Calculated properties

* chalcopyrite CuInTe2: DFT (r2SCAN) conventional cell volume 484.3 Å³, number of formula units Z 4, volume per atom 30.27 Å³